{"compound": "Y₂CS", "space_group": "#166", "system": "600 K", "method": "r2SCAN", "κph ∥ a [W/(m K)]": 6.1, "phonon thermal conductivity along b [W/(m K)]": 6.1, "lattice thermal conductivity along [001] [W/(m K)]": 4.6}
{"compound": "In5GaS8", "space_group": "I-4", "system": "neutral H interstitial, 28-atom cell", "method": "LDA", "density of states within about 0.4 eV of the Fermi energy [states/eV per atom]": 0.227}
{"compound": "Sb₄Se₃S₃", "space_group": "#26", "system": "S_Sb, Wyckoff site 2b, x = 0.5, y = 0.21, z = 0.62", "method": "r2SCAN+rVV10 with HSE06 band edges", "remark": "further charges may be stable", "E_ZPL (electron capture, initial charge +1) [eV]": 0.78, "structural relaxation energy after a defect of charge +1 captures an electron [eV]": 0.84, "average phonon energy ⟨ħω⟩ for electron trapping at a defect of charge +1 [meV]": 10, "lower bound to the Huang-Rhys S factor for electron capture at a centre in charge state +1": 81.2, "classical energy barrier to non-radiative electron capture by the defect in charge state +1 [eV]": 0.00}
{"compound": "BaCuP", "space_group": "#109", "method": "PET-OMat-S (machine-learned potential)", "elastic stiffness c44 [GPa]": 25.61, "νH": 0.283, "polycrystalline P-wave velocity [km s⁻¹]": 4.244, "transverse acoustic velocity vT in polycrystalline form [km s⁻¹]": 2.333, "Debye characteristic temperature from elastic data [K]": 269.9}
{"compound": "Sc₃Zn", "space_group": "#74", "method": "r2SCAN", "volume per atom [A^3/atom]": 21.4}
{"compound": "Sr2Pt4In3Bi", "space_group": "P-4m2", "method": "r2SCAN", "electric field gradient Vzz at Sr [×10²¹ V/m²]": -1.00, "quadrupole asymmetry parameter for strontium": 0.20, "absolute value of eQV_zz/h at the strontium nucleus [MHz]": 7.34, "highest-frequency Sr NQR line [MHz]": 1.22, "electric field gradient Vzz at Bi [×10²¹ V/m²]": -20.7, "quadrupole asymmetry parameter for bismuth": 0.00}
{"compound": "La₈Sc₈SbAsSe₂₀Br₂", "space_group": "#1", "system": "neutral V_Sc, Sc-rich chemical potentials", "method": "r2SCAN", "energy of formation [eV]": 3.79}
{"compound": "Rh₄Zn₂AlSn", "space_group": "#123", "method": "r2SCAN", "modulus of rigidity [GPa]": 95.5, "E [GPa]": 247, "Poisson's ratio (μ)": 0.29, "mass per unit volume [g/cm3]": 10.2, "incompressibility K [GPa]": 200, "universal anisotropy factor AU": 0.09}